When La3NiGa10 (Immm, no. 71) (spin-orbit: if heavy) is calculated with anisotropic Eliashberg theory in r2SCAN, the superconducting temperature by anisotropic Eliashberg theory in r2SCAN, with any correction for spin-orbit coupling is 0.0 K.